r2SCAN+rVV10 predicts that Cs4TiS4 in P4_2/nmc has a formation energy of -1.58 eV/atom.

r2SCAN+rVV10 predicts that BaMnSe2 in P2_1/c has a Ba root mean square displacement (1D RMSD) at 298 K of 0.111 angstrom, a Mn root mean square displacement (1D RMSD) at 298 K of 0.115 angstrom and a Se root mean square displacement (1D RMSD) at 298 K of 0.115 angstrom.

r2SCAN+rVV10 predicts that Ta15Se28 in P321 has a formation energy of -0.91 eV/atom.

r2SCAN+U shifted to the HSE06 gap predicts that cubic double perovskite Sr2CrNbO6 has a threshold energy for direct absorption of 10 per micrometer of 4.44 eV, a linear absorption coefficient (direct transitions, 589 nm) of 0.00 per μm and an ideal solar cell efficiency for a 0.5 μm thick absorber with direct absorption only of 0.0 %.

HSE06 predicts that C12H15N5O5 in P-1 has a calculated band gap E_g of 2.66 eV.

optB86b-vdW gives Sn4SbTe3 in I4/mmm a V/N of 31.2 Å³ per atom.

r2SCAN gives Zr2CoIrSb2 in Pm a formation energy of -0.92 eV/atom.

r2SCAN+rVV10 with HSE06 band edges gives F on S's site in Ge3SeS2 in P21/m (site 2e at 0.95 0.25 0.61) a transition level ε(+/-) measured from the VBM of 0.41 eV and a transition level ε(+/-) measured down from the CBM of 0.49 eV.

HSE06 predicts that NaNCO in R-3 has a calculated minimum direct band gap of 6.395 eV.

r2SCAN+U predicts that GdCu31O48 in R3 has a largest atomic magnetic moment of 6.75 μ_B and a magnetisation μ_0M of 0.08 T.

r2SCAN with HSE06 band edges gives a vacancy on the Se sublattice in Cu3PSe4 (copper selenophosphate) in I-42m (in the growth environment that most promotes this defect) (remark: further charges may be stable) a ΔH_f (E_F = E_VBM + E_g/2) of 1.21 eV.

r2SCAN+rVV10 shifted to the HSE06 gap gives C11H12N2O2 in P2_1 a refractive index for 589 nm light polarised at an angle of 40° to the a-axis of 1.58, a n_b(589 nm) of 1.81 and a n(589 nm) at 29° from c of 1.92.

r2SCAN predicts that Sr2CaPt4In3 in P-4m2 has a principal component of the electric field gradient at the strontium site of 1.42 ×10²¹ V/m², an EFG asymmetry parameter η at the Sr site of 0.89, a Sr NQCC (absolute value) of 10.4 MHz, a highest Sr NQR frequency of 1.62 MHz, a principal component of the electric field gradient at the calcium site of 2.48 ×10²¹ V/m² and an EFG asymmetry parameter η at the Ca site of 0.00.

r2SCAN predicts that YNbFe10 in Pmmm has a total magnetic moment per atom of 1.91 μ_B/atom.

r2SCAN with spin–orbit coupling gives Hf2Pt2InSb in I-42d (remark: The undoped crystal's own electrons and holes change the coefficient by 10 μV/K or more up to 10¹⁸ per cm³ at 900 K, and the second set's often at heavier doping and lower temperature too. Those values hang on the gap, and on giving electrons and holes the same relaxation time. HSE06 gives these bands a gap of 1.10 eV) an intrinsic a-axis thermopower at 600 K of 28 μV K⁻¹, an intrinsic a-axis thermopower at 900 K of -24 μV K⁻¹, a c-axis Seebeck coefficient α_c (undoped, T = 600 K) of -48 μV K⁻¹ and a c-axis Seebeck coefficient α_c (undoped, T = 900 K) of -43 μV K⁻¹.

r2SCAN+rVV10 predicts that MnP2S6 in C2 has a Mn 3d orbital occupancy per atom of 5.3, a barycentre of the filled part of the Mn 3d band referenced to the valence band edge E_v of -3.20 eV, a P 3p orbital occupancy per atom of 2.9, a S 3p orbital occupancy per atom of 4.5 and a barycentre of the filled part of the S 3p band referenced to the valence band edge E_v of -2.66 eV.